DFT results

At the HSE06 hybrid DFT level, Tm incorporated on the Zn sublattice in chalcopyrite zinc germanium arsenide (space group I-42d, No. 122) (remark: further charges may be stable; 4f levels left out) shows a (0/+1) level relative to the valence band maximum of 1.03 eV and a (0/+1) level's depth below the conduction band minimum of 0.00 eV.